PBEsol gives a neutral Ga-on-Ni antisite (site 3 of 4) in Ni9ZnGa2 in P4/mmm (48-atom cell, from the pure elements) a defect formation energy of -0.6 eV.
r2SCAN+rVV10 gives AgI(111)B with a Bi(0001) overlayer a shortest distance across of 3.03 Å and an interface dipole of -0.992 eV.
r2SCAN predicts that CaCu$_{2}$S$_{2}$ in I4$_{1}$/amd, tetragonal has a bulk over shear modulus of 2.41, a longitudinal sound speed of 4.48 km/s, a transverse sound speed of 2.32 km/s, a mean sound speed of 2.59 km/s, a Debye temperature of 286 K and a minimum lattice thermal conductivity of 0.70 W/(m K).
r2SCAN gives MoW$_{3}$ in Immm, orthorhombic an energy of formation of 0.0 eV per atom.
r2SCAN predicts that Sr$_{3}$C$_{3}$Te in P-6m2, hexagonal has a mean electron mass of 1.10 electron masses.
r2SCAN predicts that BaPtS$_{3}$ in P6$_{3}$/mmc, hexagonal (remark: has imaginary modes; without LO-TO splitting) has a top optical phonon of 366 cm⁻¹.
r2SCAN+U predicts that Y$_{2}$NiB$_{4}$O$_{10}$ in P2$_{1}$/c, monoclinic has a mean on site force constant (Y) of 255 N/m, a mean on site force constant (Ni) of 243 N/m, a mean on site force constant (B) of 472 N/m and a mean on site force constant (O) of 343 N/m.
SevenNet-0 (machine-learned potential) gives Cs2K2ZnBiSb in R3m an energy of formation of -0.4 eV per atom.